* monoclinic CsErP4O12 (P21/c): r²SCAN unit cell volume (Z = 4) 964.1 Å³, volume per atom 13.39 Å³
* orthorhombic CaBi2 (Cmcm): GGA-PBEsol unit cell volume 358.4 Å³, number of atoms in the cell 12
* tetragonal Rb2SbCl6 (P4/mmm): r2SCAN+D3 unit cell volume 513.7 Å³, number of atoms in the cell 18
* rhombohedral Au8OF6 (R-3): GGA-PBEsol unit cell volume (hexagonal axes) 684.5 Å³, number of atoms in the cell 45, volume per atom 15.21 Å³
* tetragonal HfSb2 (I4/mmm): optB88-vdW unit cell volume 144.0 Å³, number of atoms in the cell 6
* tetragonal Ce2Ir3PdSi4 (P-4m2): PBEsol+U unit cell volume 168.6 Å³, number of formula units Z 1
* hexagonal Re3Se2Te4 (P-6m2): rev-vdW-DF2 unit cell volume (Z = 1) 221.2 Å³, volume per atom 24.58 Å³
* orthorhombic Ta2Nb2CN (Imm2): r2SCAN+SOC unit cell volume 165.6 Å³, number of formula units Z 2
* α-SnS: r2SCANh unit cell volume (Z = 4) 204.2 Å³
* CaRuSb2Te6 (Pm): r²SCAN unit cell volume (Z = 8) 2482 Å³, volume per atom 31.02 Å³
* SrZnAg (P-6m2): optB88-vdW unit cell volume (Z = 1) 79.19 Å³
* hexagonal BAl3C3 (P63/mmc): GGA-PBEsol unit cell volume (14 atoms) 139.1 Å³
* BaHgSe2 (Pmc21): r2SCAN+rVV10 unit cell volume 502.6 Å³, number of atoms in the cell 16, volume per atom 31.41 Å³
* cubic AlFe2Si (Fm-3m): WC unit cell volume 173.4 Å³, number of atoms in the cell 16
* monoclinic Au3AlCl6 (C2/m): r2SCAN+rVV10 unit cell volume (20 atoms) 443.8 Å³
* 21R-SiC: GGA-PBEsol unit cell volume (hexagonal axes, 42 atoms) 433.9 Å³